crystal & space group & method & density of states at the Fermi energy including spin-orbit interaction [per eV per atom] \\
\hline
monoclinic Ga$_{6}$IrNi$_{5}$ & C2/m & DFT-r2SCAN & 0.49 \\